First-principles data

- CNb2Si (space group #25), on the lattice of W2CSi: HSE12+SOC density of states within about 0.2 eV of the Fermi level 0.443 states/eV per atom, mean Fermi velocity 4.084 10⁵ m/s
- AuAgSn (space group F-43m): LDA density of states within about 0.2 eV of the Fermi level 0.360 states/eV per atom, mean Fermi velocity 11.39 10⁵ m/s, shear modulus (Hill average) 5.75 GPa, Young's modulus (Hill average) 16.92 GPa, elastic constant C11 106.4 GPa, elastic constant C12 100.1 GPa
- Al3As2InN2 (space group #8), at 1.5 GPa: r²SCAN lattice constant a 12.69 Å, lattice constant b 3.721 Å, lattice constant c 6.251 Å, density 4.633 g/cm³, mean distance to the nearest neighbour 2.059 Å, shortest distance from In to its first shell of neighbours 2.201 Å
- Bi2O2S (space group I4/mmm): GW (G₀W₀@r2SCAN) computed least direct gap 2.39 eV, quasiparticle weight at valence top 0.75, quasiparticle weight at conduction bottom 0.81, computed band gap with spin-orbit coupling 1.33 eV, computed least direct gap with spin-orbit coupling 2.03 eV